PBEsol+DMFT run on IrCoGa2 (space group P4/mmm) finished: linear specific heat coefficient γ = 5.948 mJ/(mol K²)
PBEsol+DMFT run on trigonal Co₃Mn₈Nb (space group P3m1, no. 156) finished: linear specific heat coefficient γ = 96.36 mJ/(mol K²)
PBEsol+DMFT run on orthorhombic NbSi₂TaW₂ (space group Fmm2, no. 42), using the HfTaW₂Si₂ cell parameters finished: linear specific heat coefficient γ = 12.708 mJ/(mol K²)
r2SCAN+rVV10 run on rhombohedral K₄S₈TiU₃ (space group R3̄m, no. 166) finished: energy above the ground-state hull = 25 meV per atom, cohesive energy = 4.93 eV atom⁻¹, D(EF) = 0.20 per eV per atom, γ_bare = 7.5 mJ/(mol K²), ρ = 4.83 g/cm^3, formation energy with SOC = -1.728 eV atom⁻¹
PBEsol+DMFT run on tetragonal Co₂Si₂Y (space group I4/mmm, no. 139), at 20 GPa finished: linear specific heat coefficient γ = 7.615 mJ/(mol K²)
DFT-r2SCAN run on tetragonal Ir₃Mg₂PtSn₄ (space group P4̄m2, no. 115) finished: energy above the ground-state hull = 258 meV per atom, cohesive energy = 4.56 eV atom⁻¹, D(EF) = 0.41 per eV per atom, γ_bare = 9.8 mJ/(mol K²), ρ = 10.54 g/cm^3, formation energy with SOC = -0.184 eV atom⁻¹
DFT-r2SCAN run on CaLaNi2In4 (space group Amm2) finished: energy above the ground-state hull = 19 meV per atom, cohesive energy = 3.60 eV atom⁻¹, D(EF) = 0.52 per eV per atom, γ_bare = 9.84 mJ/(mol K²), ρ = 7.14 g/cm^3
PBEsol+DMFT run on orthorhombic GaNi₂Y₂ (space group Immm, no. 71) finished: linear specific heat coefficient γ = 8.090 mJ/(mol K²)